With r2SCAN with HSE06 band edges, we obtain for Ta-site Ti (TiTa) in M-type LuTaO4 [C2/c] a spectral width of the emission at T = 300 K (e⁻ capture, initial q = 0) of 0.67 eV.

Calculations on Sc-site Zr (ZrSc) in bixbyite Sc2O3 (site 8a at 0 0 0) with r2SCAN with HSE06 band edges yield an emission bandwidth at 300 K for hole capture by a center of charge 0 of 0.63 eV.

Calculations on V on Mg's site in chalcopyrite MgSiP2 [I-42d] with r2SCAN with HSE06 band edges yield an emission bandwidth at 300 K for hole capture by a center of charge 0 of 0.28 eV.

With hybrid DFT (HSE06), we obtain for Ca-site Gd (GdCa) in double perovskite Ca3WO6 (site 4e at 0.23 0.06 0.74) (remark: further charges may be stable) an emission bandwidth at 300 K for hole capture by a center of charge 0 of 0.73 eV.

Calculations on As-site C (CAs) in K3Ag3As2 [R-3m] with r2SCAN+rVV10 with HSE06 band edges yield an emission bandwidth at 300 K for hole capture by a center of charge -1 of 0.29 eV.

Calculations on Li-site Co (CoLi) in α-Li3BO3 (site 4e at 0.01 0.23 0.48) with r2SCAN with HSE06 band edges yield an emission bandwidth at 300 K for hole capture by a center of charge 0 of 0.83 eV.

Calculations on S-site N (NS) in CuAu-ordered CuAlS2 with r2SCAN with HSE06 band edges (remark: further charges may be stable) yield a spectral width of the emission at T = 300 K (e⁻ capture, initial q = 0) of 0.26 eV.

Calculations on P-site Si (SiP) in BaP10 [Cmc21] (site 4a at 0 0.41 0.22) with r2SCAN with HSE06 band edges (remark: further charges may be stable) yield a spectral width of the emission at T = 300 K (e⁻ capture, initial q = 0) of 0.35 eV.

With r2SCAN with HSE06 band edges, we obtain for a native O interstitial (O_i) in Y4Zr3O12 [P-1] a spectral width of the emission at T = 300 K (e⁻ capture, initial q = +1) of 0.65 eV.

Calculations on O-site H (HO) in ordered Hf0.5Zr0.5O2 [P21] (site 2a at 0.43 0.14 0.37) with r2SCAN with HSE06 band edges (remark: further charges may be stable) yield an emission bandwidth at 300 K for hole capture by a center of charge 0 of 0.63 eV.

With r2SCAN with HSE06 band edges, we obtain for Zn-site vanadium in clinopyroxene CaZnGe2O6 (remark: further charges may be stable) a spectral width of the emission at T = 300 K (e⁻ capture, initial q = +2) of 0.66 eV.

Calculations on H at an interstitial site (H_i) in TiO2-II [Pbcn] with r2SCAN with HSE06 band edges (remark: further charges may be stable) yield an emission bandwidth at 300 K for hole capture by a center of charge 0 of 0.58 eV.

With r2SCAN with HSE06 band edges, we obtain for interstitial Au in B-Ta2O5 [C2/c] (remark: further charges may be stable) a spectral width of the emission at T = 300 K (e⁻ capture, initial q = +3) of 0.73 eV.

Calculations on an O vacancy (VO) in W2O3(PO4)2 [Pnma] (site 4c at 0.33 0.25 0.52) with r2SCAN with HSE06 band edges (remark: further charges may be stable) yield an emission bandwidth at 300 K for hole capture by a center of charge +1 of 0.71 eV.

With r2SCAN with HSE06 band edges, we obtain for In-site Bi (BiIn) in bixbyite In2O3 [Ia-3] (site 24d at 0.28 0 0.25) (remark: further charges may be stable) an emission bandwidth at 300 K for hole capture by a center of charge +1 of 0.56 eV.

With r2SCAN with HSE06 band edges, we obtain for an O vacancy (VO) in Ba4Hf3O10 [I4/mmm] (site 4e at 0 0 0.07) (remark: further charges may be stable) an emission bandwidth at 300 K for hole capture by a center of charge +1 of 0.59 eV.